SevenNet-0 (machine-learned potential) run on Cu2AlGaO4 (P-3m1) finished: volume of the unit cell = 86.33 Å³, number of formula units Z = 1
r2SCAN meta-GGA run on alpha-GeTe finished: volume of the unit cell (hexagonal axes) = 167.2 Å³, number of atoms in the cell = 6
HSE06 hybrid DFT run on erlichmanite (OsS2) finished: volume of the unit cell (Z = 4) = 176.0 Å³, volume per atom = 14.67 Å³
r2SCAN+rVV10 run on hexagonal ReNb2CsSe6 (P-6, no. 174) finished: volume of the unit cell = 275.9 Å³, number of atoms in the cell = 10
r2SCAN+SOC run on cubic VW3 (Fm-3m, no. 225) finished: volume of the unit cell (Z = 4) = 243.5 Å³, volume per atom = 15.22 Å³
PET-MAD-S 1.6 (machine-learned potential) run on tetragonal AlGaCo2 (P4/mmm, no. 123) finished: volume of the unit cell = 45.42 Å³, number of formula units Z = 1
r2SCAN meta-GGA run on tetragonal Au2RuV4 (I4/mmm, no. 139) finished: volume of the unit cell (Z = 2) = 204.1 Å³
SevenNet-l3i5 (machine-learned potential) run on hexagonal Al4La3Ge2 (P-62m, no. 189) finished: volume of the unit cell (9 atoms) = 209.8 Å³, volume per atom = 23.31 Å³
DFT (PBEsol) run on monoclinic NbTaY2O8 (C2, no. 5) finished: volume of the unit cell (24 atoms) = 291.0 Å³
HSEsol+SOC run on orthorhombic ZnInPt2 (Pmmm, no. 47) finished: volume of the unit cell = 61.84 Å³, number of atoms in the cell = 4
PBEsol+D3(BJ) run on tetragonal GeI4 (I-42m, no. 121) finished: volume of the unit cell = 372.5 Å³, number of atoms in the cell = 10
r2SCAN meta-GGA run on rock-salt YN finished: volume of the unit cell = 117.4 Å³, number of atoms in the cell = 8, volume per atom = 14.67 Å³
DFT-LDA run on Br (Cmce) finished: volume of the unit cell = 220.2 Å³, number of atoms in the cell = 8, volume per atom = 27.53 Å³
r2SCAN meta-GGA run on orthorhombic AlCaF5 (Immm, no. 71) finished: volume of the unit cell = 187.1 Å³, number of formula units Z = 2
r2SCAN meta-GGA run on rhombohedral Mo4AlS8 (R3m, no. 160) finished: volume of the unit cell (hexagonal axes, 39 atoms) = 702.8 Å³
MACE-MPA-0 (machine-learned potential) run on Mg2Ni (Fm-3m) finished: volume of the unit cell = 235.0 Å³, number of atoms in the cell = 12
mBEEF run on hexagonal Ag3Mg2Sr (P6/mmm, no. 191) finished: volume of the unit cell (Z = 1) = 137.0 Å³, volume per atom = 22.83 Å³
DFT (PBE) run on hexagonal TaCsSe3 (P63mc, no. 186) finished: volume of the unit cell = 327.1 Å³, number of atoms in the cell = 10
r2SCAN meta-GGA run on hexagonal Ca2SSe (P-6m2, no. 187) finished: volume of the unit cell (4 atoms) = 120.0 Å³
DFT (PBEsol) run on K2AuFeH6 (P4/mmm) finished: volume of the unit cell (10 atoms) = 116.1 Å³, volume per atom = 11.61 Å³
SG4 run on rhombohedral Hg3Cd2Se5 (R3m, no. 160) finished: volume of the unit cell (hexagonal axes) = 861.3 Å³, number of atoms in the cell = 30
DFT-LDA run on tetragonal SnAg2Cu2Sb (P4mm, no. 99) finished: volume of the unit cell (6 atoms) = 103.8 Å³, volume per atom = 17.30 Å³
SCAN run on cubic CuAuSc2 (Fm-3m, no. 225) finished: volume of the unit cell (16 atoms) = 287.6 Å³
DFT (PBEsol) run on ZrCuSiP (P4/nmm) finished: volume of the unit cell = 118.7 Å³, number of formula units Z = 2
r2SCAN+rVV10 run on Nb5O8F7 (C2/m) finished: volume of the unit cell (40 atoms) = 611.6 Å³, volume per atom = 15.29 Å³
rigid-ion Morse (force field) run on Zn2GeO4 (R-3) finished: volume of the unit cell (hexagonal axes) = 1665 Å³, number of atoms in the cell = 126
SevenNet-l3i5 (machine-learned potential) run on Fe5Ir (Cmmm) finished: volume of the unit cell = 144.2 Å³, number of formula units Z = 2, volume per atom = 12.01 Å³
EAM (force field) run on orthorhombic CuPtNi7 (Fmm2, no. 42) finished: volume of the unit cell = 401.2 Å³, number of formula units Z = 4
DFT (PBEsol) run on hexagonal Au3Mo (P63/mmc, no. 194) finished: volume of the unit cell (8 atoms) = 133.3 Å³
HISS+SOC run on AgMgInS3 (Cm) finished: volume of the unit cell = 285.6 Å³, number of formula units Z = 2
PET-OMat-S (machine-learned potential) run on trigonal Sn4CuAuCo2 (P-3m1, no. 164) finished: volume of the unit cell = 151.7 Å³, number of formula units Z = 1
r2SCAN meta-GGA run on orthorhombic Ta4TiB10 (Cmmm, no. 65) finished: volume of the unit cell = 269.7 Å³, number of atoms in the cell = 30